Calculated properties

Calculations on Y3Pd2Zn4 in C2/m, #12 with r2SCAN meta-GGA yield an energy above hull of 44 meV/atom, a cohesive energy of 3.56 eV/atom, a states at Fermi level of 0.66 per eV per atom, an unenhanced Sommerfeld coefficient of 13.95 mJ/(mol K²) and a density of 6.89 g/cm³.

With r2SCAN meta-GGA, we obtain for Zr3ZnN in Cmcm an energy above hull of 0.0 meV/atom, a cohesive energy of 5.68 eV/atom, a states at Fermi level of 0.67 per eV per atom, an unenhanced Sommerfeld coefficient of 7.90 mJ/(mol K²) and a density of 6.85 g/cm³.